DFT results

DFT (r2SCAN) run on BaB4S7 (space group Pmn21) finished: conventional cell volume (Z = 2) = 402.0 Å³
DFT (PBEsol) run on Co4 Cu1 Ta1 (space group F4̄3m) finished: unit cell volume (24 atoms) = 276.0 Å³, volume per atom = 11.50 Å³
LAK run on Mn1 Zn3 (space group Pm3̄m) (remark: not the ground state; doubtful) finished: unit cell volume (Z = 1) = 58.77 Å³
DFT (r2SCAN) run on Ag1 Se4 Sn2 Y1 (space group Cmmm) finished: volume of the conventional unit cell = 412.2 Å³, number of atoms in the cell = 16
GAM run on In1 La1 Li2 O4 (space group I4̄2m) finished: conventional cell volume (16 atoms) = 216.2 Å³, volume per atom = 13.52 Å³
r2SCAN+D4 run on Ge1 S2 (space group P4₂/nmc) finished: volume of the unit cell (Z = 2) = 134.1 Å³
DFT (r2SCAN) run on ZrMn4Cu (space group F-43m) finished: unit cell volume (Z = 4) = 303.8 Å³
MACE-MPA-0 (machine-learned potential) run on Cu4 Mg1 P2 (space group P4₂/mnm) finished: unit cell volume = 193.5 Å³, number of formula units Z = 2